{"compound": "monoclinic intermetallic Fe5Ni7", "space_group": "C2/m", "method": "r2SCAN", "net moment [μB per formula unit]": 19.20}
{"compound": "hexagonal ThPtGe (thorium platinum germanide)", "space_group": "P-62m", "method": "r2SCAN", "total magnetic moment [μB/formula unit]": 0.00}